{"formula": "Ag2HgSnSe2S2", "sg": "C2, #5", "xc": "r2SCAN", "mass density [g/cm3]": 5.96, "decomposition energy ΔE_d (compound minus competing phases) [meV atom⁻¹]": 3, "E_coh per atom [eV/atom]": 2.84}
{"formula": "ScZr3Pd4", "sg": "I4/mmm, #139", "xc": "r2SCAN", "Drude plasma frequency [eV]": 4.99, "root mean square (RMS) electron velocity on the Fermi surface [×10⁵ m/s]": 4.62, "interconnect figure of merit ρλ [×10⁻¹⁶ Ω m²]": 9.66, "ħω_p,min [eV]": 4.22, "max. plasma freq. [eV]": 5.33, "product of bulk resistivity and mean free path (ρ_0λ) along the optimal axis [×10⁻¹⁶ Ω m²]": 8.40}
{"formula": "Ca3AlN3", "sg": "P21/c, #14", "case": "Vac_{N} defect, Wyckoff site 4e at 0.34, 0.07, 0.68, growth conditions giving the lowest defect formation energy", "xc": "r2SCAN with HSE06 band edges", "formation energy at the VBM for charge state -3 [eV]": 14.14}
{"formula": "Ag4Sb3Se8", "sg": "R-3m, #166", "xc": "r2SCAN+rVV10", "N(E_F) [per eV per atom]": 0.61}
{"formula": "TiPtZn", "sg": "P-62m, #189", "xc": "r2SCAN", "interband imaginary permittivity ε″ at 3 eV": 15, "interband imaginary permittivity ε″ at 5 eV": 12}
{"formula": "GdPdSb", "sg": "P63mc, #186", "case": "(10-10) facet, film 3.9 angstroms in thickness", "xc": "PBEsol+U+SOC", "net magnetic moment μ [μB per atom]": 2.40}
{"formula": "β-sodium vanadyl phosphate", "xc": "r2SCAN+U", "m_e* along b [m_e]": 1.7, "electron m* (∥ a) [m_e]": 1.8}
{"formula": "ZrSnO4", "sg": "Cmmm, #65", "case": "(1,1) superlattice", "xc": "SCAN", "volume [Å³/atom]": 12.5}
{"formula": "θ-CuAl2", "sg": "I4/mcm", "xc": "r2SCAN", "F_vib including zero-point energy at 50 K [meV atom⁻¹]": 39, "F_vib including zero-point energy at 100 K [meV atom⁻¹]": 37, "F_vib including zero-point energy at 200 K [meV atom⁻¹]": 23, "F_vib including zero-point energy at 298 K [meV atom⁻¹]": 0.0, "F_vib including zero-point energy at 600 K [meV atom⁻¹]": -114, "F_vib including zero-point energy at 1000 K [meV atom⁻¹]": -324}
{"formula": "LiMg2Tl", "sg": "Fm-3m, #225", "case": "negative charge carriers (e⁻)", "xc": "r2SCAN + SOC", "remark": "The undoped crystal's own electrons and holes change the coefficient by 10 μV/K or more up to 10²¹ per cm³ at 300 K, up to 10²¹ at 600 K and up to 10²¹ at 900 K, and the second set's often at heavier doping and lower temperature too. Those values hang on the overlap, and on giving electrons and holes the same relaxation time. r2SCAN can close a real gap. HSE06 gives these bands no gap", "thermoelectric power (TEP) at 300 K with doping of 1e+18 per cubic centimetre [μV/K]": -5, "thermoelectric power (TEP) at 300 K with doping of 1e+19 per cubic centimetre [μV/K]": -5, "thermoelectric power (TEP) at 300 K with doping of 1e+20 per cubic centimetre [μV/K]": -5, "thermoelectric power (TEP) at 300 K with doping of 1e+21 per cubic centimetre [μV/K]": -8}
{"formula": "Cu2InGaO4", "sg": "P-3m1", "case": "Cu vacancy", "xc": "r2SCAN with HSE06 band edges", "transition level ε(0/1-) measured from the VBM [eV]": 0.11, "transition level ε(0/1-) measured down from the CBM [eV]": 1.76}
{"formula": "La2HfO5", "sg": "C2/c, #15", "case": "Vac_{O} (q = 0) defect (site 3 of 3), 48-atom supercell, elemental reference states", "xc": "SevenNet-l3i5 (machine-learned potential)", "E_form [eV]": 6.36}
{"formula": "ordered Mg0.8Hg0.2S", "sg": "R3m, #160", "case": "T = 300 K", "xc": "r2SCAN", "v_median of heat carriers along the axis of smallest κ [km s⁻¹]": 1.4, "median phonon lifetime (heat-carrying modes, minimum-κ direction) [ps]": 40}
{"formula": "Li6O(PO4)Br", "sg": "F-43m, #216", "case": "negative charge carriers (e⁻)", "xc": "HSE06 + SOC", "thermoelectric power (TEP) at 600 K with doping of 1e+18 per cubic centimetre [μV/K]": -505, "thermoelectric power (TEP) at 600 K with doping of 1e+19 per cubic centimetre [μV/K]": -309, "thermoelectric power (TEP) at 600 K with doping of 1e+20 per cubic centimetre [μV/K]": -132}
{"formula": "Rh3Zn2Al", "sg": "Cmmm, #65", "case": "(010) facet, film 18.9 angstroms in thickness", "xc": "r2SCAN", "specific surface energy [J/m2]": 2.15}
{"formula": "Na4Cd2Si3O10", "sg": "C2/c, #15", "case": "T = 600 K", "xc": "r2SCAN", "lattice contribution to the thermal conductivity parallel to a [W/mK]": 1.3, "b-axis lattice thermal conductivity [W/mK]": 1.3, "κ_L,c [W/mK]": 1.7}